Computed values

Formula & Symmetry & Case & Functional & Remark & Result \\
\hline
(101)-oriented tetragonal CeRu₂Si₂ surface & No. 139 & outermost layer half a layer of Ce, subsurface Ru & r²SCAN & - & vacuum work function 3.02 eV \\
VW8Mo4 & R-3m & - & r²SCAN & - & ρλ along the worst axis 11.2 ×10⁻¹⁶ Ω m² \\
orthorhombic Cs₆Ag₃MnTa₂Te₁₂ & No. 70 & neutral Ag monovacancy, silver-rich environment & r2SCAN+rVV10 & - & formation enthalpy 1.18 eV \\
tetragonal CaPt₂Al₂ & No. 139 & - & r²SCAN & - & shear modulus 33 GPa; tensile modulus 91 GPa \\
InScO3 & R3c & - & PET-OMAD-S (machine-learned potential) & - & average volume per atom 12.2 Å^3/atom \\
cubic Zr₂TcIr & No. 225 & - & r²SCAN & - & mean Zr Bader volume 12.8 Å³; mean Tc Bader volume 20.4 Å³; mean Ir Bader volume 24.4 Å³ \\
1T-Gd2CCl2 & P-3m1 & at 300 K & r2SCAN+rVV10 & - & v_median of heat carriers along the axis of largest κ 2.0 km/s; median phonon scattering time for heat-carrying modes in the direction of best heat conduction 12 ps \\
trigonal RbCrTeO₆ & No. 149 & - & HSE & - & calculated direct gap E_g^dir 2.68 eV; calculated band gap including spin-orbit coupling 2.60 eV \\
film of cubic MgAu(110) on γ-AgI(110) & - & - & r2SCAN+rVV10 & this method failed a lab check: work of separation & work of separation (WoS) 0.84 J m⁻² \\
EuReN3 & C2/c & - & r²SCAN & - & total magnetic moment per atom 0.00 Bohr magnetons per atom \\
cubic HfNi₄Sn & No. 216 & - & r²SCAN & - & B_0 188 GPa \\
Sc6WO12 & R-3 & - & DD-RSH-CAM & - & calculated direct band gap 5.801 eV \\
monoclinic Y₄SnTe₄ & No. 12 & - & r2SCAN+rVV10 & metallic, and in good metals electrons carry most of the heat & bulk-to-shear modulus ratio 1.47; speed of sound (longitudinal) 3.77 km/s; transverse speed of sound 2.25 km/s; Debye sound velocity v_D 2.49 km/s; Debye temp. 233 K; minimum lattice contribution to the thermal conductivity 0.45 W/(m·K) \\
orthorhombic La₃IrSb & No. 62 & - & r2SCAN+rVV10 & - & minimum La–Ir interatomic distance 2.61 Å; minimum La–Sb interatomic distance 3.37 Å \\
tetragonal Fe₃Co₂ & No. 123 & - & r²SCAN & - & total magnetic moment per atom 2.43 Bohr magnetons per atom \\
hexagonal Co₄AgNi & No. 187 & - & MACE-MPA-0 (machine-learned potential) & - & B_0 159 GPa \\
orthorhombic Ba₃RuO₅ & No. 71 & - & vdW-DF-C09 & - & total magnetic moment per atom 0.09 Bohr magnetons per atom \\
monoclinic Ag₆AsPS₈ & No. 6 & uniaxial ε_[100] = -2.4%, ε_⊥ = 0 & GGA-PBEsol & without LO-TO splitting & highest-frequency Γ mode without LO–TO splitting 509 cm-1 \\
tetragonal Pt₂Si & - & at a temperature of 300 K & r²SCAN & - & median heat-carrier MFP 33 nm; median v_g of heat-carrying phonons 2.1 km/s; median phonon lifetime (heat-carrying modes) 14 ps \\
cubic Sc₆Al₂N & No. 225 & element: H & the filling of voids (a learned potential's choice of filling) & - & incorporated H content x (atoms/f.u.) 1 \\
low quartz (SiO₂) & - & substitutional As on the Si site next to substitutional C on the O site & PBE0 & As_Si–C_O(+1) can rearrange into a lower defect; As_Si–C_O can rearrange into a lower defect & E_b for As_Si• + C_O× -> (As_Si–C_O)• (positive if bound) 1.89 eV \\
tetragonal MgRhCu₂ & No. 123 & - & r²SCAN & - & DOS at the Fermi level 0.53 per eV per atom \\
SrCu2OSe & Cmcm & - & r²SCAN & - & DOS at the Fermi level 0.004 per eV per atom \\
hexagonal Hf₄ZnAlC₂ & No. 187 & - & r²SCAN & - & shear modulus 84.8 GPa; tensile modulus 211 GPa; ν 0.25; density 10.5 g/cm3; bulk modulus 138 GPa \\